DFT results

crystal, space group, method, remark, result
La₃Cu₂In₇, R-3m, DFT (r2SCAN), -, atomic volume 24.3 Å3/atom
TiAl(110) [P4/mmm]/Ga₂AsP(100) [P-4m2] [zincblende (110)] contact, -, r²SCAN+rVV10 with HSE06 band edges, this method failed a lab check: a barrier's change between two metals on one substrate, n-SBH 1.01 eV; p-SBH 0.75 eV